When Cs₄Zn₂SnSi (#38) is calculated with DFT (PBEsol), the volume is 38.8 Å³/atom. When Mn₃PS₈ (#166) is calculated with r2SCAN+rVV10 shifted to the HSE06 gap, the calculated onset above band gap is 0.11 eV, the onset of direct absorption at 10 per μm is 0.72 eV, the direct absorption at 589 nm is 31 per μm and the efficiency of an ideal solar cell 0.5 μm thick by direct absorption is 5.1 %. When Te replacing Br in a sheet of LuOBr (12.5% Te doping) is calculated with optPBE-vdW (remark: doubtful), the work function is 5.92 eV. We ran DFT (r2SCAN) on the 121Sb Mössbauer spectrum of CrGa2Sb2 (Ibam) and found that its isomer shift against InSb (Sb) is -0.06 mm/s, its quadrupole coupling (Sb) is -3.90 mm/s, its field gradient Vzz (Sb) is 8.91 ×10²¹ V/m² and its field gradient's asymmetry (Sb) is 0.06. When Cu₂CdSnTeSe₃ (#8) (at 300 kelvin) is calculated with r2SCAN+rVV10, the median free path (heat carriers) is 130 nm, the median speed (heat carriers) is 1.9 km/s and the median lifetime (heat carriers) is 61 ps. When CaZnAuAl (Cmc21) is calculated with PET-OMat-S (machine-learned potential), the lowest optical phonon at the zone centre (negative if imaginary) is 64.46 cm⁻¹. We ran DFT (r2SCAN) on NaCr2AmO8 (I-4m2) and found that its effective density of valence states at 300 K is 6.9e+20 per cm³, its distance to the next valence band of its spin is 0.01 eV and its distance to the valence top of the other spin is 1.76 eV. We ran DFT (PBEsol) on Mg₃ZnS₃Te (#160) (remark: doubtful) and found that its hole mass (harmonic mean over directions) is 0.499 m_e. When O replacing P in Ba₂CaAl₂P₄ (#12) (4i site, fractional coordinates 0.47, 0, 0.25, growth regime where this defect forms most readily) is calculated with r2SCAN+rVV10 with HSE06 band edges, the formation energy with Fermi level in mid gap is 0.62 eV. We ran hybrid DFT (HSE06) on H at an interstitial site in Cs₃Bi₂Br₉ (#164) and found that its transition level above valence band (+1/-1) is 1.88 eV and its transition level below conduction band (+1/-1) is 1.25 eV. We ran PBEsol+DMFT on Mn₂NiSn₃ (#65) and found that its calculated band gap is 0.00 eV. We ran hybrid DFT (HSE06) on MgBeB₆ (#74) and found that its calculated band gap is 0.00 eV. When BaLa2O4 (Pnma) is calculated with r2SCAN+rVV10, the volume is 17.6 Å³/atom. When TmCuGe (P63/mmc) is calculated with DFT (r2SCAN), the electrons per atom (filled shells, Ge 4p) is 3.5 and the band centre from the Fermi level (filled shells, Ge 4p) is -2.97 eV. When Na₂HgO₂ (#139) is calculated with DFT (r2SCAN), the quadrupole coupling size (O) is 8.99 MHz and the highest NQR line (O) is 2.70 MHz. We ran the Bethe-Salpeter equation (on r2SCAN's bands) on TlZrF₅ (#14) and found that its binding energy of the lowest singlet exciton by the Bethe-Salpeter equation is 1.038 eV, its height of the lowest singlet exciton above the lowest triplet is 897.4 meV, its best-polarised oscillator strength of the first bright exciton is 11.6 per nm³, its total oscillator strength of the first bright exciton is 3.85 per nm³, its separation of the lowest singlet from the first that isn't dark is 0.000 meV and its height of the first bright exciton above the lowest singlet is 0.000 meV. We ran DFT (r2SCAN) on LiAg₃O₄ (#65) and found that its largest atomic moment is 0.21 μB, its magnetisation is 0.00 T, its size of the spin polarisation at Fermi level is 0.00 % and its lead of parallel spins over the best other order is -4 meV per magnetic atom. When TiCoRuZn (#99) is calculated with DFT (r2SCAN), the volume is 13.2 Å³/atom. When AgV₂O₆ (#2) is calculated with Boltzmann equation in r2SCAN+U, the share of the lattice thermal conductivity that is tunnelling between modes at 300 K by the Boltzmann equation in r2SCAN+U is 6.27 % and the mean width of the phonons, as a share of their frequency, at 300 K by the Boltzmann equation in r2SCAN+U is 2.29 %. We ran r2SCAN+U on K₂MoF₅ (#15) and found that its energy above hull is 0.0 meV/atom and its density is 3.18 g/cm³. We ran SCAN on ScIr₂Hf (#225) and found that its formation energy is -1.14 eV/atom. When NaLiZnF₄ (#63) is calculated with hybrid DFT (HSE06), the calculated least direct gap is 7.32 eV and the calculated band gap with spin-orbit coupling is 7.31 eV. When ZnMnTe₂ (#160) is calculated with r2SCAN+rVV10, the distance to the next valence band of its spin is 0.16 eV. We ran DFT (r2SCAN) on ScNi₅Al₂ (#139) and found that its volume is 12.1 Å³/atom.